Simulation summary

When a (10-10)-oriented BaAlGe surface (space group P-6m2, #187) (terminated by a half layer of Ba over Al and, on the other side, terminated by a half layer of Ba over Ge) is calculated with DFT (r2SCAN), the average surface energy is 0.79 J m⁻² and the half the trace of the mean surface stress tensor (tensile positive) is 0.5 N/m.